First-principles data

RPA@r2SCAN predicts that TiGaAl intermetallic (space group P6̄m2) has a ΔEf of -0.33 eV/atom.

r2SCAN predicts that Y₃SbO₃ (space group C2/m) has a ΔEf of -3.13 eV/atom.

r2SCAN+D4 gives PrPt (space group Pnma) a ΔEf of -1.19 eV/atom. Experiment gives PrPt (Cmcm) a formation enthalpy of -206.9 kJ/mol, or -1.072 eV/atom (298 K, high temperature calorimetry).

SCAN+rVV10 gives the titanium niobium tungsten nitride TiNb₂WN₄ (space group P3m1) a ΔEf of -1.26 eV/atom.

HSE06 gives BeMg₅SSe₅ (space group R3) a ΔEf of -1.34 eV/atom.

r2SCAN gives TiMnFeAl (space group F-43m) a ΔEf of -0.31 eV/atom.

r2SCAN predicts that NbCe₃O₄S₃ (space group Pbam) has a ΔEf of -2.96 eV/atom.

r2SCAN+rVV10 predicts that (C4H6O6)(C4H4N2) (space group P1) has a ΔEf of -0.51 eV/atom.